DFT results

We ran r2SCAN on α-trilithium borate and found that its isochoric specific heat at 298 K is 1.39 J/(g K).
We ran r2SCAN on the 119Sn Mössbauer spectrum of MgGaSn$_4$ (space group #14) and found that its mean isomer shift against CaSnO3 or SnO2 is 2.65 mm/s.
When tetrapalladium sulfide (space group #114) is calculated with r2SCAN, the mean linear thermal expansion at 300 K is 15.7 ppm/K, the fully quasi harmonic thermal expansion at 300 K is 18.0 ppm/K, the electrons part of thermal expansion is 0.1 ppm/K, the mean Gruneisen parameter at 300 K is 2.67, the thermal pressure at 300 K is 7.1 MPa/K and the zero point swelling is 0.48 % of volume.
We ran r2SCAN on NiCu$_5$Al$_6$ (space group #65) and found that its mean Bader charge (Ni) is -2.04 e, its mean Bader charge (Cu) is -1.51 e and its mean Bader charge (Al) is 1.60 e.
When ScTaAl$_2$ (space group #47) is calculated with r2SCAN, the resistivity times mean free path along worst axis is 15.7 ×10⁻¹⁶ Ω m².
We ran HSE06 on SrPtSn$_2$Ge (space group #107) and found that its calculated band gap is 0.00 eV.
We ran r2SCAN+D3(BJ)-ATM on Ge substituting for P in Zn2PN3 (space group Cmc21) (1 in 6) and found that its substitution energy is 3.22 eV.
When CoVS$_3$ (space group #11) is calculated with r2SCAN+rVV10, the elastic constant (C11) is 181 GPa, the elastic constant (C12) is 48.8 GPa, the elastic constant (C13) is 48.2 GPa, the elastic constant (C22) is 200 GPa, the elastic constant (C23) is 31.7 GPa and the elastic constant (C33) is 121 GPa.
When orthorhombic Ag$_3$Sn (001) on a tetragonal SnO$_2$ (101) substrate is calculated with r2SCAN+rVV10 with HSE06 band edges (remark: this method failed a lab check: a barrier's change between two metals on one substrate), the electron barrier is 0.0337 eV and the hole barrier is 2.82 eV.
When HoPaN$_2$Se (space group #107) is calculated with r2SCAN, the formation energy is -2.06 eV/atom.
We ran r2SCAN on TaWMoCr (space group #216) and found that its states at the Fermi level is 0.54 per eV per atom.
We ran r2SCAN + SOC on Rb$_2$MgPd$_2$O$_6$ (space group #12) and found that its valence spin splitting is 0.00 meV, its valence spin splitting coefficient α is 0.00 eV Å, its conduction spin splitting is 0.00 meV and its conduction spin splitting coefficient α is 0.00 eV Å.
We ran r2SCAN on TaRh$_3$Ga$_2$ (space group #123) and found that its states at the Fermi level is 0.31 per eV per atom.
We ran r2SCAN on SrMg$_5$Si$_2$ (space group #71) and found that its resistivity times mean free path along worst axis is 56.2 ×10⁻¹⁶ Ω m².
We ran r2SCAN on SmTl (space group #123) and found that its nearest neighbours (Sm–Tl) is 3.35 Å.
We ran vdW-DF-C09 on a Zr dopant on a Ti site in GdFeO3-type lanthanum titanium trioxide (1 in 8) (remark: doubtful: the cells may be in different spin or electronic states, so their differences needn't come from the stated change) and found that its density of states within about 0.4 eV of the Fermi level is 0.485 states/eV per atom.
We ran r2SCAN on Re2SbO6 (space group C2/c) and found that its electrons per atom (filled shells, O 2p) is 4.9 and its band centre from the Fermi level (filled shells, O 2p) is -5.68 eV.
When spinel Lu$_2$CdSe$_4$ is calculated with r2SCAN+rVV10, the gap slope with pressure is -18.6 meV/GPa, the calculated gap slope with log volume is 1.18 eV, the calculated least direct gap slope with log volume is 1.18 eV and the hydrostatic bulk modulus is 63.3 GPa.
We ran GW (G0W0 from r2SCAN) on iron(III) sulfate fluoride (space group #15) and found that its calculated least direct gap is 4.25 eV, its calculated band gap with spin-orbit coupling is 4.24 eV, its quasiparticle weight at valence top is 0.70 and its quasiparticle weight at conduction bottom is 0.62.
When Tm2NiSn6 (space group Cmmm) is calculated with r2SCAN, the bulk modulus is 71 GPa.
We ran r2SCAN+rVV10 on the hexagonal C (0001)/orthorhombic Au$_2$O$_3$ (010) interface, fit 2 (remark: this method failed a lab check: work of separation) and found that its work of separation is 0.506 J/m².
When BiAuSe (space group #156) is calculated with r2SCAN+rVV10, the electrons per atom (filled shells, Se 4p) is 4.6 and the band centre from the Fermi level (filled shells, Se 4p) is -3.48 eV.
When K3CrS3 (space group C2/m) is calculated with r2SCAN+rVV10, the electron mass (along b) is 3.0 m_e and the electron mass (along a) is 11 m_e.
We ran r2SCAN+rVV10 on brannerite-type MgV2O6 (space group C2/m) and found that its energy above hull is 24 meV/atom, its cohesive energy is 5.88 eV/atom and its density is 3.33 g/cm³.